First-principles data

CuTaO<sub>3</sub> (C2/m, #12), T/K = 600 by r2SCAN -> lattice thermal conductivity 1.6 W/(m K), isotopically pure lattice thermal conductivity 1.6 W/(m K), lattice thermal conductivity in 100 nm grains 1.4 W/(m K), lattice thermal diffusivity 0.58 mm²/s, isochoric heat capacity 2.79 MJ/(m³ K), heat capacity weighted anharmonic linewidth percent of frequency 7.4
ThTe<sub>3</sub> (P2<sub>1</sub>/m, #11), T/K = 300 by r2SCAN+rVV10 -> lattice thermal conductivity 1.9 W/(m K), isotopically pure lattice thermal conductivity 1.9 W/(m K), lattice thermal conductivity in 100 nm grains 1.3 W/(m K), lattice thermal diffusivity 1.7 mm²/s, isochoric heat capacity 1.13 MJ/(m³ K), heat capacity weighted anharmonic linewidth percent of frequency 1.7
BaB2S4 (P21/c), at 300 K by r2SCAN -> lattice thermal conductivity 2.2 W/(m K), isotopically pure lattice thermal conductivity 2.3 W/(m K), lattice thermal conductivity in 100 nm grains 1.6 W/(m K), lattice thermal diffusivity 1.4 mm²/s, isochoric heat capacity 1.58 MJ/(m³ K), heat capacity weighted anharmonic linewidth percent of frequency 1.6
VSiF<sub>6</sub> (R-3, #148), T/K = 600 by r2SCAN+U -> lattice thermal conductivity 4.0 W/(m K), isotopically pure lattice thermal conductivity 4.0 W/(m K), lattice thermal conductivity in 100 nm grains 3.3 W/(m K), lattice thermal diffusivity 1.2 mm²/s, isochoric heat capacity 3.30 MJ/(m³ K), heat capacity weighted anharmonic linewidth percent of frequency 3.6
MgPd<sub>2</sub>PtO<sub>6</sub> (Cmmm, #65), T/K = 600 by r2SCAN -> lattice thermal conductivity (a) 12 W/(m K), lattice thermal conductivity (b) 9.2 W/(m K), lattice thermal conductivity (c) 12 W/(m K)
RbDyS<sub>2</sub> (R-3m, #166), T/K = 600 by r2SCAN+rVV10 -> lattice thermal conductivity 2.1 W/(m K), isotopically pure lattice thermal conductivity 2.1 W/(m K), lattice thermal conductivity in 100 nm grains 1.7 W/(m K), lattice thermal diffusivity 1.4 mm²/s, isochoric heat capacity 1.52 MJ/(m³ K), heat capacity weighted anharmonic linewidth percent of frequency 3.7
alpha-ZnAl<sub>2</sub>S<sub>4</sub>, T/K = 600 by r2SCAN -> lattice thermal conductivity 5.6 W/(m K), isotopically pure lattice thermal conductivity 5.6 W/(m K), lattice thermal conductivity in 100 nm grains 3.7 W/(m K), lattice thermal diffusivity 2.5 mm²/s, isochoric heat capacity 2.22 MJ/(m³ K), heat capacity weighted anharmonic linewidth percent of frequency 3.2
SrCa4P8 (C2/m), at 300 K by r2SCAN -> lattice thermal conductivity 4.3 W/(m K), isotopically pure lattice thermal conductivity 4.3 W/(m K), lattice thermal conductivity in 100 nm grains 2.9 W/(m K), lattice thermal diffusivity 2.7 mm²/s, isochoric heat capacity 1.60 MJ/(m³ K), heat capacity weighted anharmonic linewidth percent of frequency 0.99